a rhombohedral NbZrHf2N4(11-20) slab in R-3m, no. 166 (6.3 Å thick film) was studied in PBEsol, where its density of states within about 0.2 eV of the Fermi energy equals 0.473 states/eV per atom. Within PBEsol, tetragonal MnFe2B2 in P4/mbm, no. 127 is found to have a magnetic moment of 0.9 μ_B/atom. orthorhombic RhCo4Ta3 in Cmmm, no. 65 was studied in SevenNet-0 (machine-learned potential) (remark: doubtful: the cell and its end members may not have kept one structure), where its alloy formation enthalpy from the Cmmm parent compounds Ta3Rh5 and Ta3Co5 equals 24.53 meV atom⁻¹. a trigonal CuNi3Sr2Si2(0001) slab in P3m1, no. 156 (terminated by Cu over Si) was studied in r²SCAN, where its work function equals 4.8 eV. Within r2SCAN+rVV10, P21/c As2Se3(010) with a P42/mnm RuO2(100) overlayer (remark: this method failed a lab check: work of separation) is found to have a separation work of 0.75 J/m^2. Within r2SCAN+rVV10 shifted to the HSE06 gap, rhombohedral PtBr2 in R-3m, no. 166 is found to have a calculated blueshift of the absorption onset from the bandgap of 0.18 eV, a photon energy at which the direct absorption coefficient reaches 10 μm⁻¹ of 3.15 eV, a direct-transition absorption coefficient α(589 nm) of 0.00 per μm and a maximum theoretical PV efficiency for a 0.5-micrometer-thick absorber (direct absorption only) of 6.3 %. Ag5BiSe6 in C2/m was studied in r²SCAN, where its plasma frequency ωp equals 3.06 eV, its r.m.s. Fermi speed equals 4.40 ×10⁵ m/s, its resistivity–mean free path product (ρλ) equals 24.7 ×10⁻¹⁶ Ω m², its ωp,min equals 1.72 eV, its largest intraband plasma frequency equals 3.61 eV and its product of resistivity and electron mean free path along the most favourable axis equals 18.5 ×10⁻¹⁶ Ω m². hexagonal Mn5MgSe6 in P-62m, no. 189 was studied in SevenNet-0 (machine-learned potential), where its mean atomic volume equals 24 Å³ per atom. monoclinic Ni4Ti2HfAs4 in Pm, no. 6 was studied in HSE06 with spin–orbit coupling, where its electrical conductivity per relaxation time σ/τ of the undoped material at 300 K equals 22 ×10¹⁸ per Ω m s, its electrical conductivity per relaxation time σ/τ of the undoped material at 600 K equals 24 ×10¹⁸ per Ω m s and its electrical conductivity per relaxation time σ/τ of the undoped material at 900 K equals 28 ×10¹⁸ per Ω m s. A neutral vacant O site (Va_O) in monoclinic Zr2O9As2 in C2/m, no. 12 (O-rich regime) was studied in r²SCAN, where its defect formation enthalpy ΔHf equals 2.4 eV. MnIr3Al2 in P-3m1 was studied in r²SCAN, where its modulus of the Mn atomic spin moment with SO coupling equals 3.78 μ_B. Within r2SCAN+rVV10, a monoclinic Sc4GeTe4(31-2) slab in C2/m, no. 12 (terminated by Sc over Sc2GeTe4) is found to have a work function of 4.7 eV. P-type transport in tetragonal TiZn2O4 was studied in HSE06 with spin–orbit coupling, where its 900 K Seebeck coefficient when doped to 1e+18 carriers per cubic centimeter equals 827 uV/K, its 900 K Seebeck coefficient when doped to 1e+19 carriers per cubic centimeter equals 629 uV/K, its 900 K Seebeck coefficient when doped to 1e+20 carriers per cubic centimeter equals 430 uV/K and its 900 K Seebeck coefficient when doped to 1e+21 carriers per cubic centimeter equals 233 uV/K. monoclinic Zn2Pd8Co in C2/m, no. 12 was studied in r²SCAN, where its ΔEf equals -0.2 eV atom⁻¹. Within r2SCAN+U shifted to the HSE06 gap, rhabdophane-type CePO4 is found to have a refractive index at 589 nm (E ⊥ c) of 1.60 and a n (E ∥ c, λ = 589 nm) of 1.64. Experimentally, CePO4 (monazite, P21/c) has a refractive index of 1.795 (at 589 nm). Within r2SCAN+rVV10, C13H15NO2 in P-1 is found to have a density-of-states mass of conduction electrons of 8.4 m_0, an effective density of states in the conduction band at 300 K of 6.1e+20 cm^-3, an energy offset of the second conduction band from the first of 0.11 eV, an effective mass of holes of 21 m_0, a density of states effective mass of holes of 15 m_0 and an effective density of states for holes at T = 300 K of 1.4e+21 cm^-3.